First-principles data

formula; symmetry; functional; result
TiMoCo2Ge2; No. 31; r²SCAN+rVV10; cell volume V (Z = 2) 158.8 Å³
Sr2YScAu4Zn4; C2/m; PET-OMat-S (machine-learned potential); cell volume V (Z = 2) 545.3 Å³
SrMg6Si2; P4/mmm; DFT (r2SCAN); cell volume V (Z = 1) 203.5 Å³
LaPdIn2; No. 63; DFT (r2SCAN); cell volume V (16 atoms) 381.6 Å³
Ti3Mn3InBi; No. 38; PET-OMat-S (machine-learned potential); cell volume V (16 atoms) 275.9 Å³
NbSeTe; No. 186; PBE+D3(BJ); "cell volume V 139.9 Å³; number of atoms in the cell 6; volume per atom 23.31 Å³"
KNaCdTe2; I-4m2; DFT-PBEsol; "cell volume V 326.1 Å³; number of atoms in the cell 10"
LiScPdGe; No. 215; PET-OMat-S (machine-learned potential); "cell volume V 265.7 Å³; number of formula units Z 4; volume per atom 16.60 Å³"